Simulation summary

1. Sr2Pt3O8 (C2/m): r2SCAN meta-GGA unit cell volume 367.6 Å³, number of atoms in the cell 26
2. Zr2SiSb3 (P-4m2): r2SCAN meta-GGA volume of the unit cell (Z = 1) 133.1 Å³
3. Li2Zn3Te4 (P-43m): SevenNet-0 (machine-learned potential) cell volume 247.9 Å³, number of formula units Z 1
4. YSn4Sb5 (R-3m): r2SCAN meta-GGA unit cell volume (hexagonal axes) 883.5 Å³, number of atoms in the cell 30
5. Na2PtC6N6 (P-31m): PET-OMAD-S (machine-learned potential) unit cell volume 260.2 Å³, number of atoms in the cell 15
6. Zn3S2Te (I-4m2): DFT (PBEsol) unit cell volume (12 atoms) 262.6 Å³
7. RbInI4O12 (C2): HSE06 hybrid DFT unit cell volume (36 atoms) 654.0 Å³
8. Nb5In3 (Cmmm): HSE06 hybrid DFT conventional cell volume 303.1 Å³, number of formula units Z 2